Calculated properties

| formula | symmetry | method | energy above hull [meV/atom] | cohesive energy [eV/atom] | states at Fermi level [per eV per atom] | unenhanced Sommerfeld coefficient [mJ/(mol K²)] | density [g/cm³] | formation energy with spin-orbit coupling [eV/atom] |
|---|---|---|---|---|---|---|---|---|
| LaIrBN | No. 129 | DFT (r2SCAN) | 0.0 | 6.75 | 0.20 | 1.92 | 10.38 | -1.235 |
| LaY2AcSe4 | P2/m | r2SCAN+rVV10 | 9 | 5.57 | 0.45 | 8.48 | 6.74 | -2.121 |